{"formula": "AuHf15Ti7NbO48", "sg": "Cmm2", "xc": "r2SCAN", "unit-cell volume (144 atoms) [Å³]": 1719}
{"formula": "WO3", "sg": "P4/nmm", "xc": "HSE06", "unit-cell volume (8 atoms) [Å³]": 111.0}